sphalerite-type CdSe, substitutional Li on the Cd site by HSE06 (remark: further charges may be stable) → (-/+) level relative to the valence band maximum 0.14 eV, (-/+) level's depth below the conduction band minimum 1.39 eV
Cu₃N [No. 221], substitutional Zn on the Cu site by r2SCAN with HSE06 band edges → (0/+) level relative to the valence band maximum 0.85 eV, (0/+) level's depth below the conduction band minimum 0.02 eV